Computed values

Crystal	Space group	Functional	Result
BCo3	Pnma, orthorhombic	r²SCAN	conventional cell volume 147.8 Å³; number of formula units Z 4
CaFMgMnO4	C2/c, monoclinic	r²SCAN+U	unit cell volume 387.2 Å³; number of atoms in the cell 32; volume per atom 12.10 Å³